Simulation summary

We ran r2SCAN on Co4Pt6Ni2CuAu3 (space group P1) and found that its calculated band gap is 0.0 eV.